First-principles data

1. tetragonal AgCdAuGeTe4 (I-4), temperature: 300, bands: hse06: Boltzmann transport at a constant relaxation time (r2SCAN's bands fitted to HSE06's, with spin-orbit coupling) undoped Seebeck coefficient at room temperature -64 μV/K